Calculated properties

According to r2SCAN+rVV10, Imm2 Cu2SnTe3(010) on P-6m2 MoP(10-11) has a separation work of 1.83 J m-2, a d_min (film–substrate) of 2.34 angstrom and a contact potential difference of 0.32 eV.